Computed values

* orthorhombic SrMg2Rh (space group Cmcm): LDA average DOS within approximately ±0.2 eV of the Fermi level 0.500 states/eV per atom
* orthorhombic Sr2Rh2Pt (space group Immm): PBEsol average DOS within approximately ±0.2 eV of the Fermi level 0.759 states/eV per atom
* Y3CdAl3Ge2 (space group P-62m): r2SCAN average DOS within approximately ±0.2 eV of the Fermi level 0.337 states/eV per atom
* orthorhombic Y3Ir (space group Cmcm), at 2 GPa: TM average DOS within approximately ±0.2 eV of the Fermi level 1.123 states/eV per atom
* rhombohedral MgCu2Zn2O5 (space group R3m), on the lattice of MgCd2Zn2O5: HSE06 average DOS within approximately ±0.2 eV of the Fermi level 0.293 states/eV per atom
* monoclinic HfSeTe (space group P2_1/m): optB88-vdW average DOS within approximately ±0.2 eV of the Fermi level 0.099 states/eV per atom
* monoclinic cuprous telluride (space group C2/m): vdW-DF3-opt2 average DOS within approximately ±0.2 eV of the Fermi level 0.247 states/eV per atom
* orthorhombic CuAu5In2 (space group Pmm2), +2% biaxial strain in the (010) plane, other dimensions held: WC (remark: doubtful: the k-mesh, or the interpolation on it, may be too coarse) average DOS within approximately ±0.2 eV of the Fermi level 0.322 states/eV per atom
* tetragonal ScPt5Al2 (space group I4/mmm), on the lattice of YPt5Al2: r2SCAN average DOS within approximately ±0.2 eV of the Fermi level 0.203 states/eV per atom
* Pt2AuTe6 (space group P-31m): LDA average DOS within approximately ±0.2 eV of the Fermi level 0.468 states/eV per atom
* monoclinic HfZrTaSe6 (space group Cm): vdW-DF-C09 average DOS within approximately ±0.2 eV of the Fermi level 0.348 states/eV per atom
* L12 tantalum trialuminide: PBEsol average DOS within approximately ±0.2 eV of the Fermi level 0.548 states/eV per atom, mean Fermi velocity ⟨vF⟩ 5.692 10⁵ m/s, VRH shear modulus G 64.47 GPa, Hill-averaged Young's modulus 166.4 GPa, stiffness matrix element C11 183.5 GPa, stiffness matrix element C12 106.6 GPa
* (10-10) hexagonal NbMnAs surface (space group P-62m), 22.3 Å film: PBEsol (remark: not the ground state; doubtful) average DOS within approximately ±0.2 eV of the Fermi level 0.714 states/eV per atom, spin polarization around the Fermi energy -6.35 %, maximum local spin moment 2.937 Bohr magnetons
* Hf2Cu (space group P4/mmm): PBEsol average DOS within approximately ±0.2 eV of the Fermi level 1.033 states/eV per atom, intraband plasma frequency ωp (isotropic average) 3.463 eV, in-plane Drude plasma frequency 3.613 eV, free-carrier plasma energy in the c direction 3.141 eV, mean ρ0 × λ over crystal directions 13.55 10⁻¹⁶ Ω m², ab-plane ρ × λ 12.19 10⁻¹⁶ Ω m²
* tetragonal TiAg (space group P4/mmm): r2SCAN average DOS within approximately ±0.2 eV of the Fermi level 1.210 states/eV per atom, mean Fermi velocity ⟨vF⟩ 3.959 10⁵ m/s, stiffness matrix element C11 126.2 GPa, stiffness matrix element C12 133.0 GPa, stiffness matrix element C13 97.10 GPa, stiffness matrix element C33 177.5 GPa
* TiSnPtSe6 (space group P3m1), +2% uniaxial strain along [1-100], other dimensions held: LDA average DOS within approximately ±0.2 eV of the Fermi level 0.238 states/eV per atom, strain-induced change in total energy 3.604 meV per atom, axial stress under uniaxial loading (tensile positive) 2.534 GPa
* hexagonal Ti6AgGe (space group P-6m2): r2SCAN (remark: doubtful: the average over energy may be far from the value at the Fermi level itself, and can even change the other way) average DOS within approximately ±0.2 eV of the Fermi level 1.046 states/eV per atom
* tetragonal Ni5CuAl4 (space group P4/mmm): revTPSS average DOS within approximately ±0.2 eV of the Fermi level 0.459 states/eV per atom
* cubic Lu3SnC (space group Pm-3m): LDA average DOS within approximately ±0.2 eV of the Fermi level 0.406 states/eV per atom
* CoB (space group P-6m2): LDA average DOS within approximately ±0.2 eV of the Fermi level 0.398 states/eV per atom, mean Fermi velocity ⟨vF⟩ 2.312 10⁵ m/s
* tetragonal ordered Hf0.5Ti0.5Al3 (space group P4/mmm): PBEsol average DOS within approximately ±0.2 eV of the Fermi level 0.549 states/eV per atom, VRH shear modulus G 70.37 GPa, Hill-averaged Young's modulus 174.3 GPa, stiffness matrix element C11 187.3 GPa, stiffness matrix element C12 74.98 GPa, stiffness matrix element C13 71.48 GPa
* In4Bi (space group P-3m1), -1.6% uniaxial strain along [1-100]: r2SCAN average DOS within approximately ±0.2 eV of the Fermi level 0.420 states/eV per atom, strain-induced change in total energy 0.196 meV per atom, axial stress under uniaxial loading (tensile positive) -0.219 GPa
* NiCu2 (space group I4/mmm), on the lattice of PdCu2: LDA average DOS within approximately ±0.2 eV of the Fermi level 0.555 states/eV per atom, mean Fermi velocity ⟨vF⟩ 4.431 10⁵ m/s
* Sr2Pd3CuBi4 (space group P-4m2), -2.4% uniaxial strain along [100], other dimensions held: HISS average DOS within approximately ±0.2 eV of the Fermi level 0.372 states/eV per atom, strain-induced change in total energy 3.636 meV per atom, axial stress under uniaxial loading (tensile positive) -2.143 GPa
* tetragonal NbPt2Ni (space group I-4m2): N12 average DOS within approximately ±0.2 eV of the Fermi level 0.517 states/eV per atom, mean Fermi velocity ⟨vF⟩ 4.130 10⁵ m/s
* trigonal TiZr2MoN4 (space group P3m1): HSEsol average DOS within approximately ±0.2 eV of the Fermi level 0.243 states/eV per atom, spin polarization around the Fermi energy -4.66 %, maximum local spin moment 0.447 Bohr magnetons
* orthorhombic scandium monosilicide (space group Cmcm), on the lattice of YSi: PBEsol average DOS within approximately ±0.2 eV of the Fermi level 0.605 states/eV per atom, mean Fermi velocity ⟨vF⟩ 3.763 10⁵ m/s
* rhombohedral Zr2V3Ir (space group R-3m): rev-vdW-DF2 average DOS within approximately ±0.2 eV of the Fermi level 0.725 states/eV per atom
* tetragonal Nb2TaMo2 (space group I4/mmm): vdW-DF-cx average DOS within approximately ±0.2 eV of the Fermi level 0.783 states/eV per atom
* InSnBi (space group P3m1), (11-20) surface, 3.4 Å film: TM (remark: doubtful) average DOS within approximately ±0.2 eV of the Fermi level 0.527 states/eV per atom
* orthorhombic HgSnS (space group Cmcm), at 1 GPa: rev-vdW-DF2 average DOS within approximately ±0.2 eV of the Fermi level 0.108 states/eV per atom
* tetragonal CoNi5 (space group P4/mmm): PBEsol average DOS within approximately ±0.2 eV of the Fermi level 1.372 states/eV per atom, spin polarization around the Fermi energy -75.61 %, maximum local spin moment 1.711 Bohr magnetons